Simulation summary

crystal; space group; case; method; remark; result
melilite-type La2Be2GeO7; -; p-type carriers; HSE06 + SOC; -; "max. power factor/τ (T = 300 K) 5.5 ×10¹⁰ W/(m K² s); max. power factor/τ (T = 600 K) 9.2 ×10¹⁰ W/(m K² s); max. power factor/τ (T = 900 K) 10 ×10¹⁰ W/(m K² s)"
orthorhombic Cu3NbSe2S2; Cmm2; p-type carriers; HSE06 + SOC; -; "max. power factor/τ (T = 300 K) 13 ×10¹⁰ W/(m K² s); max. power factor/τ (T = 600 K) 36 ×10¹⁰ W/(m K² s); max. power factor/τ (T = 900 K) 53 ×10¹⁰ W/(m K² s)"
orthorhombic In2GeS4; Pnma; conduction-band electrons; r2SCAN + SOC; The undoped crystal's own electrons and holes change the coefficient by 10 μV/K or more up to 10¹⁸ per cm³ at 900 K, and the second set's often at heavier doping and lower temperature too. Those values hang on the gap, and on giving electrons and holes the same relaxation time. r2SCAN usually makes a gap too narrow. HSE06 gives these bands a gap of 1.30 eV; "(PF/τ)_max (300 K, abs(S) ≥ 100 μV/K) 2.3 ×10¹⁰ W/(m K² s); (PF/τ)_max (600 K, abs(S) ≥ 100 μV/K) 6.2 ×10¹⁰ W/(m K² s); (PF/τ)_max (900 K, abs(S) ≥ 100 μV/K) 13 ×10¹⁰ W/(m K² s)"
orthorhombic BiGa2OF7; Imm2; conduction-band electrons; r2SCAN + SOC; -; "max. power factor/τ (T = 300 K) 14 ×10¹⁰ W/(m K² s); max. power factor/τ (T = 600 K) 28 ×10¹⁰ W/(m K² s); max. power factor/τ (T = 900 K) 32 ×10¹⁰ W/(m K² s)"
Ga7Se10; R32; electrons; HSE06; -; "max. power factor/τ (T = 300 K) 12 ×10¹⁰ W/(m K² s); max. power factor/τ (T = 600 K) 17 ×10¹⁰ W/(m K² s); max. power factor/τ (T = 900 K) 21 ×10¹⁰ W/(m K² s)"
Rb2NaBiF6; Fm-3m; electrons; HSE06 + SOC; -; "max. power factor/τ (T = 300 K) 8.3 ×10¹⁰ W/(m K² s); max. power factor/τ (T = 600 K) 13 ×10¹⁰ W/(m K² s); max. power factor/τ (T = 900 K) 12 ×10¹⁰ W/(m K² s)"
monoclinic Sc2OSe2; C2/m; p-type carriers; r2SCAN + SOC; -; "max. power factor/τ (T = 300 K) 7.3 ×10¹⁰ W/(m K² s); max. power factor/τ (T = 600 K) 22 ×10¹⁰ W/(m K² s); max. power factor/τ (T = 900 K) 38 ×10¹⁰ W/(m K² s)"
ZnScRhO4; Imma; holes; HSE06 + SOC; -; (PF/τ)_max (300 K, abs(S) ≥ 100 μV/K) 8.6 ×10¹⁰ W/(m K² s)